Y2AgAu3Al4 in P-4m2 by PBEsol with spin–orbit coupling => ρ(300 K) 21 μΩ·cm
YScZnIn intermetallic in F4̄3m, cubic, lattice fixed to that of YScAgIn by GGA-PBEsol (remark: doubtful) => ρ(300 K) 39 μΩ·cm
niobium molybdenum silicide (NbMoSi₄) in P4/mmm, tetragonal by GGA-PBEsol => ρ(300 K) 17 μΩ·cm
ruthenium oxide (RuO₂) in P4₂/mnm, tetragonal, strained +3.6% in shear between [110] and [001] by GGA-PBEsol => ρ(300 K) 40 μΩ·cm; vs measured: unstrained RuO2 (P42/mnm): resistivity = 50 μΩ cm
half-Heusler MgAuSn by r2SCAN meta-GGA => ρ(300 K) 7 μΩ·cm
TaNi2Ga in P4/mmm by r2SCAN meta-GGA => ρ(300 K) 14 μΩ·cm
platinum lead silicide (Pt₅PbSi) in P4/mmm, tetragonal by PBEsol with spin–orbit coupling => ρ(300 K) 33 μΩ·cm
hafnium zirconium tantalum nitride (HfZrTa₂N₄) in Pmm2, orthorhombic by GGA-PBEsol => ρ(300 K) 22 μΩ·cm